Calculations on LuAgO2 in P6_3/mmc with PET-OMat-S (machine-learned potential) yield a volume per atom of 15.7 Å³ per atom. With r²SCAN, we obtain for Hf2(CN2)N2 in P-3m1 a wavenumber of the most intense infrared band of 2112 1/cm, an intensity of the strongest IR band of 6315 km/mol, a sum of infrared (IR) band intensities of 13170 km/mol and a frequency of the highest polar LO mode of 2237 1/cm. With HSE, we obtain for the N interstitial in a-Al18.18O63.64Zr18.18 (site average) (remark: this method missed its lab check; a learned potential made the glass) an E_vert(0→+1) referenced to the valence band maximum of 0.36 eV, a vertical charge transition level below the CBM, charge 0 to +1 of 4.86 eV, an E_vert(0→-1) referenced to the valence band maximum of 4.63 eV, a vertical charge transition level below the CBM, charge 0 to -1 of 0.64 eV, an E_vert(-1→0) referenced to the valence band maximum of 0.83 eV and a vertical charge transition level below the CBM, charge -1 to 0 of 4.39 eV. Calculations on NiCO4 in P2_1 with r2SCAN+U and HSE06 yield a single-crystal elastic constant C11 of 149 GPa, a single-crystal elastic constant C12 of 41.1 GPa, a single-crystal elastic constant C13 of 53.2 GPa, a single-crystal elastic constant C22 of 95.1 GPa, a single-crystal elastic constant C23 of 47.9 GPa and a single-crystal elastic constant C33 of 196 GPa.